DFT results

| formula | symmetry | system | functional | result |
|---|---|---|---|---|
| Pt6Ni2Al | C2/m | (001) surface, 7.7 Å film | r²SCAN | density of states N(E) averaged over approximately EF ± 0.2 eV 0.855 states/eV per atom; near-EF spin polarization -20.74 %; largest atomic spin magnetic moment 0.989 Bohr magnetons |
| CaIr2Si2 | #129 | - | r²SCAN | average Bader volume of Ca 12.4 Å3; average Bader volume of Ir 24.6 Å3; average Bader volume of Si 11.0 Å3 |